DFT results

Task: estimate the DFT-r2SCAN result for SrCeCuS₄ (P2₁/m).
Answer: cell volume 303.4 Å³ and number of atoms in the cell 14

Task: estimate the PET-OMAD-S (machine-learned potential) result for Zr2InAl (Cmmm).
Answer: unit cell volume 159.9 Å³ and number of formula units Z 2

Q: What does DFT-PBEsol give for stannite Ag₂CdGeSe₄?
A: The unit cell volume (Z = 2) is 411.9 Å³.

Task: estimate the DFT-PBEsol result for In₃Ga₂Sb₅ (R3m).
Answer: cell volume V (hexagonal axes) 965.9 Å³ and number of formula units Z 3

Task: estimate the DFT-PBEsol result for Zr4Ru (I4/m).
Answer: cell volume V (Z = 2) 199.3 Å³

Task: estimate the DFT-PBEsol result for Hf2Ni2GaBi (I-42d).
Answer: conventional cell volume (Z = 4) 429.7 Å³ and volume per atom 17.90 Å³

Q: What does SevenNet-0+D3(BJ) (machine-learned potential) give for TaNb₂Se₆H₃ (Cm)?
A: The conventional cell volume (24 atoms) is 437.3 Å³.

Q: What does DFT (LDA) give for K₄HgP₂ (R-3m)?
A: The cell volume V (hexagonal axes, Z = 3) is 693.6 Å³.

Task: estimate the r2SCAN+rVV10 result for SrPbCu₄O₄ (I-4m2).
Answer: unit cell volume (20 atoms) 290.3 Å³

Q: What does MACE-MPA-0 (machine-learned potential) give for carbon dioxide (CO₂) (P6₂22)?
A: The unit cell volume is 77.59 Å³ and the number of formula units Z is 3.

Task: estimate the DFT-r2SCAN result for KNi₃Ge₂ (P6₃/mmc).
Answer: unit-cell volume (Z = 2) 213.2 Å³ and volume per atom 17.77 Å³

Task: estimate the PET-OMat-S (machine-learned potential) result for W₃VO₈ (Cm) (remark: doubtful: it relaxed to a cell whose proportions differ from the given one's by over 8%).
Answer: unit cell volume 337.2 Å³ and number of atoms in the cell 24

Q: What does DFT-r2SCAN give for LiTiIrSi (F-43m)?
A: The volume of the conventional unit cell is 211.2 Å³, the number of atoms in the cell is 16 and the volume per atom is 13.20 Å³.

Task: estimate the DFT-r2SCAN result for LaAuAl (Imm2).
Answer: cell volume V 284.0 Å³ and number of atoms in the cell 12

Q: What does r2SCAN+rVV10 give for TlAc₂CuSe₄ (I-42d)?
A: The unit cell volume is 897.6 Å³ and the number of formula units Z is 4.

Task: estimate the r2SCAN+rVV10 result for NbV2Se6 (P-31m).
Answer: volume of the unit cell 192.6 Å³ and number of atoms in the cell 9

Task: estimate the PET-MAD-S 1.6 (machine-learned potential) result for YAl₅N₆ (P-3m1).
Answer: cell volume (12 atoms) 111.3 Å³ and volume per atom 9.275 Å³

Q: What does DFT-r2SCAN give for Pt₂Ni₃Pb₄ (P3m1)?
A: The volume of the conventional unit cell is 171.0 Å³ and the number of atoms in the cell is 9.

Q: What does LAK give for Zr₂InC MAX phase?
A: The cell volume is 152.6 Å³ and the number of atoms in the cell is 8.

Q: What does DFT-r2SCAN give for TaNbSi₄ (P6₄22)?
A: The volume of the unit cell is 260.6 Å³ and the number of formula units Z is 3.

Task: estimate the DFT-r2SCAN result for La5Rh2Ag2 (Cmce).
Answer: volume of the unit cell 995.8 Å³, number of formula units Z 4 and volume per atom 27.66 Å³

Task: estimate the DFT-r2SCAN result for La₂RhAu (Amm2).
Answer: unit cell volume (8 atoms) 205.9 Å³

Task: estimate the rev-vdW-DF2 result for TiP-type zirconium monoarsenide.
Answer: conventional cell volume (Z = 4) 162.8 Å³

Task: estimate the DFT-PBE result for A-site-ordered perovskite CaCu₃Mn₄O₁₂.
Answer: volume of the conventional unit cell (40 atoms) 381.3 Å³ and volume per atom 9.532 Å³

Task: estimate the DFT-r2SCAN result for Ba₄YPt₃O₁₂ (C2/m).
Answer: unit cell volume 604.0 Å³ and number of formula units Z 2

Q: What does MACE-MPA-0 (machine-learned potential) give for ZrV₂N₃ (I4/mmm)?
A: The cell volume (Z = 2) is 122.8 Å³.

Q: What does DFT-r2SCAN give for LaPd (Cmcm)?
A: The unit-cell volume is 617.3 Å³, the number of formula units Z is 12 and the volume per atom is 25.72 Å³.

Task: estimate the DFT-r2SCAN result for C40 vanadium disilicide.
Answer: unit cell volume 112.4 Å³ and number of formula units Z 3

Q: What does MACE-MPA-0 (machine-learned potential) give for Y₆IrS₁₂ (R-3)?
A: The cell volume V (hexagonal axes) is 1310 Å³ and the number of formula units Z is 3.

Task: estimate the DFT-PBE result for In4HfZrSi2O14 (Cm).
Answer: unit cell volume (44 atoms) 622.7 Å³

Task: estimate the DFT-r2SCAN result for TaPd₇ (C2/m).
Answer: cell volume 242.2 Å³ and number of atoms in the cell 16

Task: estimate the DFT-r2SCAN result for YNbO4 (P-4m2).
Answer: unit-cell volume (6 atoms) 68.75 Å³ and volume per atom 11.46 Å³